{"formula": "IrLa2Ge2", "sg": "C2/m, #12", "xc": "DFT (r2SCAN)", "electrons per atom (filled shells, Ge 4s)": 1.4, "band centre from the Fermi level (filled shells, Ge 4s) [eV]": -8.52, "electrons per atom (filled shells, Ge 4p)": 2.8, "band centre from the Fermi level (filled shells, Ge 4p) [eV]": -2.56}
{"formula": "AlHgSI", "sg": "P3m1, #156", "xc": "r2SCAN+D3(BJ)", "formation energy [eV per atom]": -0.76}
{"formula": "AgSnTe3", "sg": "C2/m", "xc": "r2SCAN+rVV10", "mean Bader basin volume (Ag) [Å³]": 21.3, "mean Bader basin volume (Sn) [Å³]": 25.7, "mean Bader basin volume (Te) [Å³]": 37.1}
{"formula": "Ga3Ru2Mn", "sg": "P-3m1, #164", "xc": "DFT (r2SCAN)", "largest atomic moment [μB]": 3.46, "magnetisation [T]": 0.47, "size of the spin polarisation at Fermi level [%]": 21, "lead of parallel spins over the best other order [meV per magnetic atom]": 9}
{"formula": "ordered ScSn0.5Ge0.5", "sg": "P2_1/m, #11", "xc": "DFT (r2SCAN)", "volume [Å³ per atom]": 21.4}
{"formula": "RbIBr", "sg": "I4/mmm", "xc": "r2SCAN+rVV10", "quadrupole coupling size (I) [MHz]": 1931, "highest NQR line (I) [MHz]": 579, "field gradient Vzz (Br) [×10²¹ V/m²]": 16.2, "field gradient's asymmetry (Br)": 0.00, "quadrupole coupling size (Br) [MHz]": 121, "highest NQR line (Br) [MHz]": 60.5}
{"formula": "SrSiF6", "sg": "R-3m", "case": "electrons", "xc": "HSE06 + SOC", "highest power factor over relaxation time (300 K) [×10¹⁰ W/(m K² s)]": 3.0, "highest power factor over relaxation time (600 K) [×10¹⁰ W/(m K² s)]": 8.3, "highest power factor over relaxation time (900 K) [×10¹⁰ W/(m K² s)]": 15}
{"formula": "Se", "sg": "C2/c, #15", "xc": "r2SCAN+rVV10 shifted to the HSE06 gap", "calculated onset above band gap [eV]": 0.20, "onset of direct absorption at 10 per μm [eV]": 1.60, "direct absorption at 589 nm [per μm]": 18, "efficiency of an ideal solar cell 0.5 μm thick by direct absorption [%]": 25.7}